Computed values

Pb2GeSiO8 (space group C2/m) | PET-MAD-S 1.6 (machine-learned potential) | cell volume V (24 atoms): 268.6 Å³ | volume per atom: 11.19 Å³
BeSnP2 (space group I-42d) | HSE06 | cell volume V: 315.2 Å³ | number of formula units Z: 4 | volume per atom: 19.70 Å³
Mg15HgSn16As16P16 (space group C2) | HSEsol | cell volume V (128 atoms): 3292 Å³ | volume per atom: 25.72 Å³
NaCa3TaN4 (space group P-1) | PBE | cell volume V: 293.2 Å³ | number of atoms in the cell: 18
CdSnF6 (space group R-3) | HSE06 | cell volume V (hexagonal axes): 407.5 Å³ | number of atoms in the cell: 24
VWSe2S2 (space group P-6m2) | r2SCAN+rVV10 | cell volume V: 115.0 Å³ | number of atoms in the cell: 6 | volume per atom: 19.17 Å³
monoclinic Y2O3 (space group C2/m) | MACE-MPA-0+D3(BJ) (machine-learned potential) | cell volume V (Z = 6): 415.6 Å³
Hf2MoC2N (space group Imm2) | MACE-MPA-0 (machine-learned potential) | cell volume V: 140.2 Å³ | number of atoms in the cell: 12
Ba3Sc2HfO9 (space group P-3m1) | vdW-DF-cx | cell volume V: 216.9 Å³ | number of formula units Z: 1
RuPt5 (space group Cmmm) | r2SCAN+rVV10 | cell volume V (12 atoms): 177.9 Å³
ScAl2InO6 (space group Cm) | SCAN | cell volume V: 220.7 Å³ | number of formula units Z: 2
B5PBi2Sb2 (space group I-4m2) | vdW-DF | cell volume V: 378.7 Å³ | number of formula units Z: 2
Ca2B8O13(OH)2 (space group P-1) | r2SCAN | cell volume V: 526.5 Å³ | number of atoms in the cell: 54
ZrTiSi (space group P4/nmm) | PET-OMAD-S (machine-learned potential) | cell volume V: 103.3 Å³ | number of formula units Z: 2 | volume per atom: 17.22 Å³
HgGaSbS (space group R3m) | r2SCAN50 | cell volume V (hexagonal axes, Z = 3): 317.9 Å³
MgMoF8 (space group P4/mcc) | r2SCAN+rVV10 | cell volume V (Z = 2): 227.0 Å³
PbCo2CO (space group Fmmm) | PET-OMat-S (machine-learned potential) (remark: doubtful: it relaxed to a cell whose proportions differ from the given one's by over 8%) | cell volume V: 627.1 Å³ | number of formula units Z: 8
CeCoIn5 (space group P4/mmm) | rev-vdW-DF2 | cell volume V (7 atoms): 160.2 Å³
B2 ZnY | PBEsol | cell volume V: 43.61 Å³ | number of formula units Z: 1 | volume per atom: 21.80 Å³
Zn2MoO4(SeO3) (space group P21) | r2SCAN+D3 (remark: D3 may have made this false) | cell volume V (22 atoms): 299.0 Å³ | volume per atom: 13.59 Å³
Sr2MnIrSi2 (space group P-4m2) | r2SCAN | cell volume V (6 atoms): 147.1 Å³ | volume per atom: 24.51 Å³
La3Cu2Ga4 (space group C2/m) | PBEsol | cell volume V (Z = 2): 385.5 Å³
Nb2Co2GaAs (space group I-42d) | PBEsol | cell volume V: 358.7 Å³ | number of atoms in the cell: 24
Ga3AlO6 (space group R3) | MACE-MPA-0 (machine-learned potential) | cell volume V (hexagonal axes): 289.0 Å³ | number of formula units Z: 3 | volume per atom: 9.634 Å³